Calculated properties

compound  symmetry  system  method  calculated band gap at the surface [eV]
triclinic Nb2S9  P-1, triclinic  (1-10) surface, S termination above S and 2 S  r²SCAN+rVV10  1.33
tetragonal Ba3ZnON2  P4/mmm, tetragonal  (110) surface, Ba3ZnON2 termination above Ba3ZnON2  r2SCAN meta-GGA  0.43
monoclinic Mg5CoO6  C2/m, monoclinic  (131) surface, Mg5CoO6 termination above Mg5CoO6  r²SCAN+U  3.44
4H-strontium manganite  -  (10-10) surface, a half layer of Sr2O2 termination above 2 O  r²SCAN+U  2.02
monoclinic Sb4Se3S3  P21/m, monoclinic  (103) surface, Se termination above S (out of SbS2), SbSe, 2 Sb, SbS (out of SbS2) and Se  r²SCAN+rVV10  1.17
trigonal Sr3Se2S  P-3m1, trigonal  (10-11) surface, a half layer of S termination above Sr  r²SCAN+rVV10  2.32
orthorhombic CrThS3  Pnma, orthorhombic  (010) surface, a half layer of Cr termination above S  r2SCAN meta-GGA  0.62